First-principles data

HSE06 + spin-orbit coupling gives SnGeSi2 (I-42d) an intrinsic S_aa(600 K) of -188 μV/K, an intrinsic S_aa(900 K) of -131 μV/K, an intrinsic c-axis thermopower at 600 K of 147 μV/K and an intrinsic c-axis thermopower at 900 K of 44 μV/K.